Calculated properties

1. Pd2Pt9In in P4/mmm: r2SCAN first-neighbor distance r(Pd–Pt) 2.77 Å, smallest platinum–platinum separation d_min 2.78 Å, first-neighbor distance r(Pt–In) 2.80 Å
2. rhombohedral Hf2VIr3 in R-3m, No. 166: r2SCAN first-neighbor distance r(V–Ir) 2.51 Å, first-neighbor distance r(Hf–Ir) 2.88 Å
3. monoclinic Cu2RhO2(SeO4) in C2/c, No. 15: r2SCAN first-neighbor distance r(Se–O) 1.71 Å, first-neighbor distance r(Cu–O) 1.89 Å, first-neighbor distance r(Rh–O) 1.98 Å
4. monoclinic Sr2Mg3H10 in C2/m, No. 12: r2SCAN first-neighbor distance r(Mg–H) 1.88 Å, first-neighbor distance r(Sr–H) 2.46 Å
5. cubic Cs2PbGeBr6 in Fm-3m, No. 225: r2SCAN+rVV10 first-neighbor distance r(Ge–Br) 2.74 Å, first-neighbor distance r(Pb–Br) 2.94 Å, first-neighbor distance r(Cs–Br) 4.02 Å
6. ScW2Mo3 in P4/mmm: r2SCAN first-neighbor distance r(W–Mo) 2.69 Å, first-neighbor distance r(Sc–Mo) 2.90 Å
7. hexagonal La2PdCuGe2 in P-6m2, No. 187: r2SCAN first-neighbor distance r(Cu–Ge) 2.49 Å, first-neighbor distance r(Pd–Ge) 2.49 Å, first-neighbor distance r(La–Pd) 3.26 Å
8. monoclinic Cs2Au2PaTe4 in C2/m, No. 12: r2SCAN+rVV10 first-neighbor distance r(Au–Te) 2.68 Å, first-neighbor distance r(Pa–Te) 3.14 Å, first-neighbor distance r(Cs–Te) 3.83 Å
9. monoclinic Fe3Ni6Ir in P21/m, No. 11: r2SCAN first-neighbor distance r(Fe–Ni) 2.44 Å, smallest nickel–nickel separation d_min 2.49 Å, first-neighbor distance r(Ni–Ir) 2.52 Å
10. rhombohedral Ba3PaO6 in R-3, No. 148: r2SCAN first-neighbor distance r(Pa–O) 2.15 Å, first-neighbor distance r(Ba–O) 2.63 Å
11. monoclinic Sc6As2PSe3 in C2/m, No. 12: r2SCAN first-neighbor distance r(Sc–P) 2.60 Å, first-neighbor distance r(Sc–As) 2.67 Å, first-neighbor distance r(Sc–Se) 2.76 Å
12. cubic IrPtSi in F-43m, No. 216: r2SCAN first-neighbor distance r(Ir–Si) 2.44 Å, first-neighbor distance r(Pt–Si) 2.44 Å
13. LaPd2Bi2 in P4/nmm: r2SCAN+rVV10 first-neighbor distance r(Pd–Bi) 2.64 Å, first-neighbor distance r(La–Pd) 3.45 Å
14. cubic ScPdAgAl in F-43m, No. 216: r2SCAN first-neighbor distance r(Ag–Al) 2.79 Å, first-neighbor distance r(Pd–Al) 2.79 Å, first-neighbor distance r(Sc–Pd) 2.79 Å
15. Bi2PdO4 in P4/ncc: r2SCAN first-neighbor distance r(Pd–O) 2.02 Å, first-neighbor distance r(Bi–O) 2.15 Å
16. Cd2GeS4 in I-42m: r2SCAN+rVV10 first-neighbor distance r(Ge–S) 2.22 Å, first-neighbor distance r(Cd–S) 2.53 Å